{"compound": "ZrPdGe2", "space_group": "P4/nmm", "method": "SevenNet-l3i5 (machine-learned potential)", "energy of formation [eV/atom]": -0.66}